DFT results

According to r2SCAN+D3(BJ), wurtzite ZnTe [P63mc] has a volume of the conventional unit cell (Z = 2) of 111.2 Å³.
At the hybrid DFT (HSE06) level, Sr$_{16}$Al$_8$Ta$_3$Nb$_5$O$_{48}$ [R$\bar{3}$m] shows a conventional cell volume (hexagonal axes) of 2818 Å³ and a number of formula units Z of 3.